DFT results

| compound | space group | theory | μ₀M_spin [T] |
|---|---|---|---|
| monoclinic Cu(IO<sub>3</sub>)<sub>2</sub> | P2<sub>1</sub>/m, #11 | r2SCAN + SOC | 0.09 |
| tetragonal Ni-Rh-Zn compound Ni<sub>2</sub>RhZn | I4/mmm, #139 | r2SCAN + SOC | 0.36 |
| orthorhombic Y-Co-Ir-Al compound Y<sub>2</sub>CoIrAl | Imm2, #44 | r2SCAN + SOC | 0.11 |
| tetragonal V-Cr-Ni compound V<sub>3</sub>CrNi<sub>12</sub> | P4/mmm, #123 | r2SCAN + SOC | 0.36 |
| trigonal MnF<sub>3</sub> (manganese fluoride) | P321, #150 | r2SCAN + SOC | 0.99 |
| tetragonal VNi<sub>12</sub>Sb<sub>3</sub> (vanadium nickel antimonide) | P4/mmm, #123 | r2SCAN + SOC | 0.09 |
| orthorhombic Co-Pt compound Co<sub>2</sub>Pt<sub>7</sub> | Fmmm, #69 | r2SCAN + SOC | 0.59 |
| monoclinic Fe<sub>3</sub>NiAs<sub>4</sub> (iron nickel arsenide) | Pm, #6 | r2SCAN + SOC | 0.19 |
| Co4Pt | I4/m | r2SCAN + SOC | 1.58 |
| tetragonal Cu-Co-Ga compound Cu<sub>2</sub>CoGa | P4/mmm, #123 | r2SCAN + SOC | 0.41 |
| monoclinic MnTaTe<sub>4</sub> (manganese tantalum telluride) | C2/m, #12 | r2SCAN + SOC | 0.28 |
| CoPtGa2 | P4/mmm | r2SCAN + SOC | 0.23 |